First-principles data

HSE06 gives an indium–phosphorus divacancy in zinc-blende InP a metastable (0/−1) thermodynamic transition level above the valence band edge of 1.23 eV, a metastable (0/−1) thermodynamic transition level below the conduction band edge of 0.12 eV, a metastable (−1/−2) thermodynamic transition level above the valence band edge of 0.72 eV and a metastable (−1/−2) thermodynamic transition level below the conduction band edge of 0.63 eV.

HSE06 predicts that the complex formed by an Al-for-Zn substitution and a Cl-for-S substitution in cubic ZnS (remark: the host may rearrange around Al_Zn–Cl_S(0)) has a metastable (+1/0) thermodynamic transition level above the valence band edge of 2.57 eV and a metastable (+1/0) thermodynamic transition level below the conduction band edge of 0.80 eV.

r2SCAN predicts that the complex formed by a F monovacancy and the H interstitial in fluorite CaF₂ has a metastable (+2/+1) thermodynamic transition level above the valence band edge of 4.63 eV.

r2SCAN predicts that a B-for-Be substitution in wurtzite BeO has a metastable (+1/0) thermodynamic transition level above the valence band edge of 7.21 eV, a metastable (0/−1) thermodynamic transition level above the valence band edge of 6.06 eV, a metastable (−1/−2) thermodynamic transition level above the valence band edge of 7.96 eV and a metastable (−2/−3) thermodynamic transition level above the valence band edge of 7.30 eV.

HSE06 predicts that the complex formed by a Si monovacancy and the H interstitial in orthorhombic Si₂N₂O in Cmc2₁ (remark: the host may rearrange around v_Si–H_i(0); the host may rearrange around v_Si–H_i(-1); v_Si–H_i(0) may not be converged) has a metastable (0/−1) thermodynamic transition level above the valence band edge of 1.99 eV and a metastable (0/−1) thermodynamic transition level below the conduction band edge of 4.62 eV.

HSE06 predicts that the complex formed by a C-for-N substitution and a Li-for-Ga substitution in wurtzite GaN in P6₃mc (remark: C_N–Li_Ga can rearrange into a lower defect) has a metastable (−1/−2) thermodynamic transition level above the valence band edge of 1.34 eV and a metastable (−1/−2) thermodynamic transition level below the conduction band edge of 1.86 eV.

HSE06 gives the complex formed by a Ge-for-Si substitution and a Si-on-N antisite defect in beta-Si₃N₄ (remark: some electrons of Ge_Si–Si_N(-3) may be the host's own; Ge_Si–Si_N can rearrange into a lower defect) a metastable (−2/−3) thermodynamic transition level above the valence band edge of 5.11 eV and a metastable (−2/−3) thermodynamic transition level below the conduction band edge of 0.66 eV.

r2SCAN predicts that the complex formed by a Ga-for-Zr substitution and a Mg-for-Zr substitution in monoclinic ZrO₂ (remark: the host may rearrange around Ga_Zr–Mg_Zr(-1)) has a metastable (−1/−2) thermodynamic transition level above the valence band edge of 1.32 eV.

HSE06 predicts that a hafnium–oxygen divacancy in zircon-type HfSiO₄ (remark: the host may rearrange around v_Hf–v_O(+2)) has a metastable (+2/+1) thermodynamic transition level above the valence band edge of 1.29 eV and a metastable (+2/+1) thermodynamic transition level below the conduction band edge of 5.95 eV.

r2SCAN predicts that the complex formed by a Zr-for-Si substitution and the Cu interstitial in α-quartz SiO₂ (remark: the host may rearrange around Zr_Si–Cu_i(-1)) has a metastable (0/−1) thermodynamic transition level above the valence band edge of 4.19 eV.

HSE06 gives the complex formed by an Al-for-Hf substitution and an Y-for-Hf substitution in monoclinic HfO₂ in P2₁/c (remark: the host may rearrange around Al_Hf–Y_Hf(0)) a metastable (0/−1) thermodynamic transition level above the valence band edge of 1.67 eV and a metastable (0/−1) thermodynamic transition level below the conduction band edge of 4.02 eV.

r2SCAN gives the complex formed by a Li-for-Zn substitution and a N-for-O substitution in monoclinic InGaZnO₄ in P2/m (modeled as an ordered alloy) a metastable (+3/+2) thermodynamic transition level above the valence band edge of 0.43 eV, a metastable (+2/+1) thermodynamic transition level above the valence band edge of 0.12 eV, a metastable (+1/0) thermodynamic transition level above the valence band edge of 0.15 eV and a metastable (0/−1) thermodynamic transition level above the valence band edge of 0.27 eV.

HSE06 predicts that the complex formed by a Zr-for-Sc substitution and a Zr-for-Sc substitution in C-type Sc₂O₃ has a metastable (+2/+1) thermodynamic transition level above the valence band edge of 4.77 eV, a metastable (+2/+1) thermodynamic transition level below the conduction band edge of 0.93 eV, a metastable (+1/0) thermodynamic transition level above the valence band edge of 4.70 eV and a metastable (+1/0) thermodynamic transition level below the conduction band edge of 0.99 eV.

r2SCAN gives the complex formed by a N-for-P substitution and a Te-for-P substitution in zinc-blende GaP in F-43m (remark: the host may rearrange around N_P–Te_P(-1)) a metastable (0/−1) thermodynamic transition level above the valence band edge of 1.54 eV.

r2SCAN predicts that the complex formed by a La-for-Hf substitution and a La-for-Zr substitution in ordered Hf₀.₅Zr₀.₅O₂ in Pc (modeled as an ordered alloy) has a metastable (0/−1) thermodynamic transition level above the valence band edge of 0.41 eV and a metastable (−1/−2) thermodynamic transition level above the valence band edge of 0.28 eV.

HSE06 predicts that the complex formed by a N monovacancy and the H interstitial in wurtzite AlN has a metastable (+1/0) thermodynamic transition level above the valence band edge of 2.91 eV and a metastable (+1/0) thermodynamic transition level below the conduction band edge of 2.69 eV.